Simulation summary

crystal; space group; theory; result
AuAlCr4S8; F-43m; HSE06; "electronic permittivity 8.36; refractive index 2.89; birefringence 0.000; reflectance below the gap 0.236; electronic polarisability 43.2 Å³ per formula unit"
Li2Cu5Si4O14; P-1; r2SCAN and HSE06; "electronic permittivity 3.20; ionic permittivity 4.05; refractive index 1.79; birefringence 0.151; reflectance below the gap 0.080; electronic polarisability 27.3 Å³ per formula unit"
Cs2KCoF6; Immm; HSE06; "electronic permittivity 2.30; refractive index 1.52; birefringence 0.009; reflectance below the gap 0.042; electronic polarisability 13.2 Å³ per formula unit"
BaMo(BO3)2; P-1; HSE06; "electronic permittivity 3.50; refractive index 1.87; birefringence 0.228; reflectance below the gap 0.092; electronic polarisability 13.8 Å³ per formula unit"
CsSmGeS4; P212121; r2SCAN and r2SCAN+rVV10; "electronic permittivity 4.52; ionic permittivity 4.67; refractive index 2.13; birefringence 0.241; reflectance below the gap 0.130; electronic polarisability 25.0 Å³ per formula unit"
BaAgNiF6; C2; r2SCAN+U and HSE06; "electronic permittivity 2.41; ionic permittivity 6.63; refractive index 1.55; birefringence 0.151; reflectance below the gap 0.047; electronic polarisability 11.4 Å³ per formula unit"
LiNbWO6; P-421m; r2SCAN; "electronic permittivity 4.97; ionic permittivity 226; refractive index 2.23; birefringence 0.262; reflectance below the gap 0.145; electronic polarisability 13.8 Å³ per formula unit"
luzonite Ga3AlAs4; P-43m; r2SCAN; "electronic permittivity 10.6; ionic permittivity 2.00; refractive index 3.26; birefringence 0.000; reflectance below the gap 0.281; electronic polarisability 33.2 Å³ per formula unit"